compound  symmetry  functional  result
TaRe2Si  Fm-3m  DFT-r2SCAN  conventional cell volume (16 atoms) 235.4 Å³
ZrIrNiSi2  I-4m2  SevenNet-0 (machine-learned potential)  cell volume V (10 atoms) 148.7 Å³
Zr3Ga5  Pmmm  PET-MAD-S 1.6 (machine-learned potential)  conventional cell volume (8 atoms) 145.2 Å³
TiVC2  Imma  DFT-PBE  cell volume 306.7 Å³; number of formula units Z 8